Simulation summary

| formula | symmetry | method | remark | result |
|---|---|---|---|---|
| TiVO4 | Cmmm | MACE-MPA-0 (machine-learned potential) | - | volume of the conventional unit cell 127.0 Å³; number of atoms in the cell 12 |
| Al2W3O12 | Pbcn, #60 | r2SCAN meta-GGA | - | cell volume (68 atoms) 1047 Å³ |
| TiTa2 | Cmcm, #63 | DFT-LDA | - | volume of the conventional unit cell 200.3 Å³; number of formula units Z 4; volume per atom 16.69 Å³ |
| NiCo2Sn2 | P-6m2 | GGA-PBEsol | not the ground state | volume of the conventional unit cell (Z = 1) 75.19 Å³ |
| Cd4O2TeSe | I-4, #82 | SCAN+rVV10 | - | unit cell volume 359.5 Å³; number of atoms in the cell 16; volume per atom 22.47 Å³ |
| Sc3Al | I4/mmm, #139 | PET-OMat-S (machine-learned potential) | - | volume of the unit cell (8 atoms) 174.5 Å³ |
| Pr3Th5As8 | R-3m, #166 | r²SCAN+rVV10 | - | unit-cell volume (hexagonal axes, 48 atoms) 1308 Å³ |
| Na4Cu3FeO8 | R-3m, #166 | r²SCAN+U | - | cell volume (hexagonal axes, Z = 3) 488.6 Å³; volume per atom 10.18 Å³ |
| Zr3In | Pm-3n, #223 | GGA-PBEsol | - | volume of the conventional unit cell 173.1 Å³; number of atoms in the cell 8 |
| Mg5Ta4 | I4/mmm | EAM (force field) | doubtful: it relaxed to a cell whose proportions differ from the given one's by over 8% | unit cell volume (18 atoms) 369.7 Å³ |
| ε-Ti2N | - | HSE06 hybrid DFT | - | unit-cell volume (6 atoms) 72.39 Å³ |
| Mg3RhAg | Cmcm, #63 | r2SCAN meta-GGA | - | cell volume V (Z = 4) 344.2 Å³; volume per atom 17.21 Å³ |
| V2CoRu | P4/mmm, #123 | HSE06 hybrid DFT | - | conventional cell volume 51.32 Å³; number of atoms in the cell 4 |
| Sn3Ge2Si7 | Cm, #8 | GFN1-xTB (tight binding) | - | unit cell volume 581.5 Å³; number of atoms in the cell 24 |
| TiCrGe | I4/mmm, #139 | r2SCAN meta-GGA | - | volume of the unit cell (Z = 4) 182.8 Å³ |
| Ca2Ta2O7 | P2_1, #4 | r2SCAN meta-GGA | - | unit-cell volume (Z = 4) 561.9 Å³ |